DFT results

Within linear response in PBEsol, KNa in P63/mmc is found to have an EPC constant λ of 0.22.
MnFeF6 in C2/c was studied in a study of an altermagnet's splitting in HSE06 (with r2SCAN+U's k-mesh correction), where its average altermagnetic splitting ⟨ΔE⟩ from HSE06 equals 0.108 eV.
Within r2SCAN+rVV10, SrCuSeF in P4/nmm is found to have a bulk modulus K of 70 GPa.
AlAs (under biaxial strain of -0.75% in the (110) plane) was studied in r2SCAN+D3(BJ), where its lowest zone-centre optic mode frequency (negative when imaginary) equals 367.7 cm⁻¹.
Within r²SCAN, Na2Be2O3 in C2/m is found to have a crystal density of 2.79 g/cc, a ΔE vs. competing phases of 17 meV atom⁻¹ and a crystal binding energy relative to isolated atoms of 4.93 eV atom⁻¹.
NaSrSb in F-43m was studied in r²SCAN, where its crystal density equals 3.47 g/cc, its ΔE vs. competing phases equals 51 meV atom⁻¹ and its crystal binding energy relative to isolated atoms equals 2.79 eV atom⁻¹.
Within r²SCAN, ZrNiAs in Pnma is found to have a crystal density of 8.13 g/cc, a crystal binding energy relative to isolated atoms of 5.36 eV atom⁻¹ and a DOS at the Fermi level of 0.44 per eV per atom.
Within at 800 nm, r2SCAN carried to HSE06's gap by Miller's rule, SnI2O6F2 in P2_1 is found to have a largest nonlinear optical coefficient d at 800 nm with all waves polarised in the same direction of 1.41 pm/V, a NLO coefficient d (powder average, λ = 800 nm) of 0.63 pm/V, a NLO FOM d²/n³ (phase-matched, 800 nm) of 0.01 pm²/V² and a max. d_eff (phase-matched, λ = 800 nm) of 0.24 pm/V.
CaPb3Br8 in Pm-3m was studied in r2SCAN+rVV10, where its ΔH_f equals -1.31 eV atom⁻¹.
Within r²SCAN, MgTi5Sb2O16 in Cmmm is found to have a theoretical lowest direct bandgap of 2.29 eV.
NiSe6I2 in P-1 was studied in r2SCAN+rVV10, where its crystal density equals 5.02 g/cc, its ΔE vs. competing phases equals 82 meV atom⁻¹ and its crystal binding energy relative to isolated atoms equals 2.71 eV atom⁻¹.
RaSeS in P2_1/m was studied in r2SCAN+rVV10, where its ΔH_f equals -1.55 eV atom⁻¹.